Calculated properties

compound & symmetry & functional & r2SCAN+SOC band gap [eV] \\
\hline
rhombohedral Bi$_2$Sb$_2$Se$_3$ & R$\bar{3}$m & r2SCAN with spin-orbit coupling & 0.07 \\